Computed values

DFT (PBEsol) run on Fe1 S1 Sb1 in P2_1/c finished: volume of the unit cell = 191.8 Å³, number of atoms in the cell = 12, volume per atom = 15.98 Å³
AM05 run on C2 Ca1 Hf1 Ni2 in P-4m2 finished: volume of the unit cell (6 atoms) = 84.07 Å³
DFT (PBEsol) run on Hg1 Y1 in Pm-3m finished: volume of the unit cell (Z = 1) = 49.29 Å³, volume per atom = 24.65 Å³
PET-MAD-S 1.6 (machine-learned potential) run on B27 titanium monosilicide finished: volume of the unit cell (Z = 4) = 118.6 Å³
HSE06 hybrid DFT run on Co1 Ga5 Hf1 in P4/mmm finished: volume of the unit cell (Z = 1) = 110.3 Å³
DFT (PBEsol) run on Al8 Co2 Ir1 Ni4 Ru1 in Fmm2 finished: volume of the unit cell = 773.4 Å³, number of atoms in the cell = 64
PET-OMat-S (machine-learned potential) run on Cu1 Sn1 Zr1 in P6_3mc finished: volume of the unit cell = 114.2 Å³, number of formula units Z = 2
PET-MAD-S 1.6 (machine-learned potential) run on Al4CO4 in Cmc21 finished: volume of the unit cell (Z = 4) = 445.1 Å³, volume per atom = 12.37 Å³
rigid-ion Morse (force field) run on orthorhombic tridymite (silica) in C222_1 finished: volume of the unit cell = 365.1 Å³, number of atoms in the cell = 24
DFT (PBEsol) run on Ba1 Ca2 Ga2 Zn2 in R-3m finished: volume of the unit cell (hexagonal axes, Z = 3) = 546.1 Å³
DFT (PBEsol) run on Cu9 Ni1 in P-6m2 finished: volume of the unit cell = 112.4 Å³, number of formula units Z = 1
r2SCAN meta-GGA run on Al2 O1 V3 in P4_132 finished: volume of the unit cell (24 atoms) = 296.2 Å³, volume per atom = 12.34 Å³
r2SCAN meta-GGA run on C1 Hf1 N1 Ta1 in P3m1 finished: volume of the unit cell (4 atoms) = 45.53 Å³, volume per atom = 11.38 Å³
r2SCAN meta-GGA run on Cd1 Hg1 S2 in P-4m2 finished: volume of the unit cell = 103.2 Å³, number of atoms in the cell = 4
rev-vdW-DF2 run on Al1 As2 B4 In3 Sb6 in Cm finished: volume of the unit cell = 772.4 Å³, number of formula units Z = 2
HSE06 hybrid DFT run on CsAu3S2 in P-3m1 finished: volume of the unit cell (Z = 1) = 198.5 Å³
DFT (PBE) run on P2 S1 Zn4 in P4/mmm finished: volume of the unit cell = 126.5 Å³, number of atoms in the cell = 7
r2SCAN meta-GGA run on IrPdSn2 in Pmc21 finished: volume of the unit cell (Z = 2) = 155.0 Å³, volume per atom = 19.38 Å³
DFT (PBE) run on HfGeO4 in I41/a finished: volume of the unit cell (Z = 4) = 252.0 Å³
rigid-ion Morse (force field) run on Al1 Ba6 O12 Sc3 in Amm2 finished: volume of the unit cell (Z = 2) = 720.1 Å³
r2SCAN meta-GGA run on Y3AuZn3 in Imm2 finished: volume of the unit cell = 313.2 Å³, number of atoms in the cell = 14, volume per atom = 22.37 Å³
AM05 run on Al1 N3 Ti4 in P6_3/mmc finished: volume of the unit cell (Z = 2) = 176.3 Å³, volume per atom = 11.02 Å³
r2SCAN meta-GGA run on Cl1 F4 Rb1 in P4/m finished: volume of the unit cell (6 atoms) = 117.7 Å³
r2SCAN meta-GGA run on Cu3 Sb4 V2 in P6_3/mmc finished: volume of the unit cell = 335.0 Å³, number of formula units Z = 2, volume per atom = 18.61 Å³
r2SCAN meta-GGA run on Au1 Co1 Sn8 in C222 finished: volume of the unit cell (20 atoms) = 473.9 Å³, volume per atom = 23.70 Å³
DFT (PBE) run on 2H-aluminum phosphide finished: volume of the unit cell (Z = 2) = 83.54 Å³
BEEF-vdW run on Ag1 C1 Sc2 Sn1 in P4/mmm finished: volume of the unit cell = 92.13 Å³, number of atoms in the cell = 5
r2SCAN meta-GGA run on Cs1 Ga1 H3 in R-3m finished: volume of the unit cell (hexagonal axes) = 685.8 Å³, number of atoms in the cell = 30
PET-OMat-S (machine-learned potential) run on Al1 Cu4 Ni2 in R3m finished: volume of the unit cell (hexagonal axes, 21 atoms) = 249.4 Å³
r2SCAN meta-GGA run on Li2 P1 Pd1 in P6_3/mmc finished: volume of the unit cell (8 atoms) = 114.5 Å³, volume per atom = 14.31 Å³
r2SCAN meta-GGA run on Ge6 Mn6 Nd1 in P6/mmm finished: volume of the unit cell = 194.1 Å³, number of atoms in the cell = 13, volume per atom = 14.93 Å³
PET-OMat-S (machine-learned potential) run on Fe1 Ga1 Nb1 Ni1 in I-4m2 finished: volume of the unit cell (Z = 2) = 106.4 Å³